DFT results

We ran r2SCAN on the N 1s core level of ScGa3N4 [Cm] (reference: TiN, in space group 225) and found that its binding energy below the valence band edge is 394.94 eV, its core-level shift (CLS) is -2.23 eV, its initial-state CLS is -3.01 eV and its final-state relaxation component of ΔBE is 0.78 eV.
When Rh5Fe [#65] is calculated with r2SCAN, the average Bader charge of Fe is 0.77 e and the average Bader charge of Rh is -0.15 e.
When ScAg7F12 [#148] is calculated with r2SCAN, the average Bader charge of Ag is 0.93 e, the average Bader charge of Sc is 2.24 e and the average Bader charge of F is -0.73 e.
When Au6La2Sr [#191] is calculated with r2SCAN, the average Bader charge of Sr is 1.44 e, the average Bader charge of La is 1.68 e and the average Bader charge of Au is -0.80 e.
When luzonite-type Ga0.75Al0.25As is calculated with r2SCAN, the frequency of the highest phonon mode is 373 cm⁻¹, the ω_LO,max at Γ is 370 cm⁻¹, the average phonon frequency is 196 cm⁻¹, the equivalent Debye temperature for the first phonon frequency moment is 377 K, the largest phonon band gap is 68 cm⁻¹ and the zero-point energy (ZPE) is 36.5 meV atom⁻¹.
We ran r2SCAN on the (100) surface of Sc2W3O12 [Pbcn] (ending in O over O and WO) and found that its surface energy is 0.42 J m⁻².
When MgGeTe2 [P4/mmm] is calculated with vdW-DF-cx, the elastic modulus C44 is 19.89 GPa, the Poisson's ratio ν_H in the Hill approximation is 0.228, the longitudinal sound speed in the polycrystalline material is 4.197 km s⁻¹, the polycrystalline shear wave velocity is 2.492 km s⁻¹ and the elastic-constant Debye temperature T_D is 274.3 K.
We ran HSE06 on a pair made of substitutional yttrium on the lanthanum site and substitutional yttrium on the lanthanum site in hexagonal lanthana and found that its E_b (Y_La⁰ + Y_La⁺ -> (Y_La-Y_La)⁺, energy cost of separating the pair) is 0.19 eV and its E_b (Y_La⁰ + Y_La⁰ -> (Y_La-Y_La)⁰, energy cost of separating the pair) is 0.03 eV.
When IrEuKH6 [#216] is calculated with r2SCAN, the electron band mass is 0.68 m₀.
We ran r²SCAN+U+rVV10 on MnRb3Cl5 [#140] and found that its largest local spin moment inside an integration sphere is 4.30 Bohr magnetons.
We ran r²SCAN+U on VPbF6 [#2] and found that its electron band mass is 12.00 m₀.
We ran r2SCAN on dihafnium sulfide [#194] and found that its frequency of the highest phonon mode is 338 cm⁻¹, its average phonon frequency is 180 cm⁻¹, its equivalent Debye temperature for the first phonon frequency moment is 345 K, its largest phonon band gap is 90 cm⁻¹, its zero-point energy (ZPE) is 33.4 meV atom⁻¹ and its specific heat at constant volume at 298 K is 0.178 J/g·K.
We ran r2SCAN on AgAsOSe [#4] and found that its electron DOS mass m_de is 0.73 m₀, its effective density of states in the conduction band at 300 K is 1.6e+19 cm⁻³, its energy separation to the next conduction band is 0.05 eV, its hole mass is 1.4 m₀, its valence-band density-of-states effective mass is 2.0 m₀ and its hole effective density of states (Nv) at 300 K is 7.3e+19 cm⁻³.
When Ge on As's site in K3BAs2 [C2/c] is calculated with HSE06 (remark: further charges may be stable), the acceptor ionization energy (-/0) is 1.08 eV and the E_c − ε(-/0) is 1.02 eV.
We ran r²SCAN+U on Pu2Te4O11Cl2 [#2] and found that its distance to the convex hull is 0.0 meV atom⁻¹ and its mass density is 5.83 g/cm³.
When electrons in lutetium scandate [#194] is calculated with r²SCAN + spin-orbit coupling, the (S²σ/τ)_max at T = 300 K is 19 ×10¹⁰ W/(m K² s), the (S²σ/τ)_max at T = 600 K is 38 ×10¹⁰ W/(m K² s) and the (S²σ/τ)_max at T = 900 K is 57 ×10¹⁰ W/(m K² s).
When VTi3Sr4O12 [#139] is calculated with r²SCAN+U shifted to the HSE06 gap, the static refractive index n(0) is 2.23, the electronic contribution to the dielectric constant is 4.98, the refractive index at a wavelength of 589 nm is 2.33, the photon energy hν at the 1 per micron onset of direct absorption is 2.89 eV, the theoretical excess of the optical onset over the energy gap is 0.71 eV and the photon energy hν at the 10 per micron onset of direct absorption is 3.68 eV.
When Pd3Te2Se2 [#8] is calculated with PBEsol, the atomic volume is 20.8 Å³/atom.
We ran r2SCAN on AgCuPd2 [#225] and found that its net magnetization is 0.00 μB per atom.
We ran r²SCAN+rVV10 on 34.2La2O3–65.8TiO2 glass (mol%) (remark: a learned potential made the glass) and found that its vibrational specific heat (harmonic, T = 100 K) is 0.193 J/g·K, its vibrational specific heat (harmonic, T = 150 K) is 0.284 J/g·K, its vibrational specific heat (harmonic, T = 200 K) is 0.352 J/g·K, its vibrational specific heat (harmonic, T = 250 K) is 0.402 J/g·K, its vibrational specific heat (harmonic, T = 300 K) is 0.437 J/g·K and its vibrational specific heat (harmonic, T = 400 K) is 0.481 J/g·K.
When alpha-LiFeO2-type lithium indium oxide is calculated with r²SCAN shifted to the HSE06 gap, the static refractive index n(0) is 1.92, the electronic contribution to the dielectric constant is 3.68, the refractive index at a wavelength of 589 nm is 1.96, the optical anisotropy Δn in the long-wavelength limit is 0.019, the birefringence value (Δn) at λ = 589 nm is 0.022 and the Abbe number V_d is 29.
We ran r²SCAN shifted to the HSE06 gap on Zr2BaO5 [#12] and found that its static refractive index n(0) is 1.97, its electronic contribution to the dielectric constant is 3.87, its refractive index at a wavelength of 589 nm is 2.00, its optical anisotropy Δn in the long-wavelength limit is 0.013, its birefringence value (Δn) at λ = 589 nm is 0.014 and its Abbe number V_d is 39.
We ran r2SCAN on Ag2Ga2TeS3 [C2] (remark: signs depend on the cell's orientation) and found that its lattice contribution to the linear electro-optic coefficient r32 is -1.17 pm/V, its lattice contribution to the linear electro-optic coefficient r43 is -0.94 pm/V, its lattice contribution to the linear electro-optic coefficient r52 is -0.81 pm/V, its lattice contribution to the linear electro-optic coefficient r63 is -0.63 pm/V, its lattice contribution to the linear electro-optic coefficient r41 is -0.72 pm/V and its lattice contribution to the linear electro-optic coefficient r22 is -0.17 pm/V.
When IrCrO4 [#65] is calculated with r²SCAN+U, the V_zz(Cr) is -2.42 ×10²¹ V/m², the EFG asymmetry (Cr) is 0.69, the modulus of the chromium nuclear quadrupole coupling e²Qq/h is 8.77 MHz and the highest Cr NQR frequency is 4.72 MHz.
When P63/mmc Cd(0001) on Fm-3m CeO2(111) is calculated with r²SCAN+rVV10 (remark: this method failed a lab check: work of separation), the W_sep is 0.761 J m⁻².
We ran r²SCAN+rVV10 on CsRb2Cl3 [P-3m1] and found that its splitting of the top two valence bands is 0.00 eV.
We ran r2SCAN on Nb15Mg32AsO72 [#143] and found that its mass density is 4.40 g/cm³, its ΔE vs. competing phases is 7 meV atom⁻¹ and its crystal binding energy relative to isolated atoms is 5.94 eV atom⁻¹.
When a random alloy of Sr(AgxRh1−x)2Ge2 (x = 0.75) [#139] is calculated with r2SCAN, the ΔH_mix is 46.6 meV atom⁻¹, the interaction parameter Ω is 0.621 eV per shared site, the mass density is 7.10 g/cm³ and the relative volume of mixing ΔV_mix/V_Vegard is -0.1 %.
When Fm-3m Mg2Si(110) on P6222 CrSi2(10-10) is calculated with r²SCAN+rVV10, the smallest cross-interface atomic separation is 2.25 Å.
When Sr4ZnGa2 [I4/mmm] is calculated with r2SCAN, the ρλ figure of merit along the worst transport axis is 67.3 ×10⁻¹⁶ Ω m².
When NiY2BaO5 [#71] is calculated with HSE06, the electronic contribution to the dielectric constant is 4.10, the optical index n is 2.03, the linear birefringence is 0.036, the reflectivity below the band gap is 0.115 and the electronic polarisability is 15.0 Å³ per formula unit.
When NiBeGe2O6 [#15] is calculated with r²SCAN+U, the effective electron mass at 2° to the ab-plane normal is 0.47 m₀ and the effective electron mass m*_e (⊥ to that direction) is 0.39 m₀.